Calculated properties

When Mn(NH3)2Br2 (C2/m) is calculated with r2SCAN+U+rVV10, the electron mass 5° off the ab-plane normal is 0.35 m0, the b-axis electron effective mass is 0.36 m0 and the electron effective mass in a direction tilted 5 degrees from the a axis is 0.40 m0.

We ran PBEsol on Pt4B (R-3m) and found that its near-Fermi-level density of states (DOS, window half-width ≈ 0.2 eV) is 0.647 states/eV per atom.

When Ni12Sn3Ge (P4/mmm) is calculated with r2SCAN, the DOS at EF with SOC is 0.45 per eV per atom.

We ran PBEsol+D3(BJ) on orthorhombic Li2CdPbO4 (Imma) (ordered, space group Imma, 62% unlike pairs) (remark: doubtful: it includes the strain energy of another functional's geometry) and found that its total-energy difference E − E(ordered P2/m) is 94.24 meV atom⁻¹.